Computed values

compound & symmetry & system & method & E$_{form}$ (E$_F$ at midgap) [eV] \\
\hline
monoclinic ordered Sr$_{0.25}$Ca$_{0.75}$HfO$_3$ & Pm, #6 & $\mathrm{Ca_{Sr}}$ defect, in the growth environment that most promotes this defect & r2SCAN with HSE06 band edges & -0.05 \\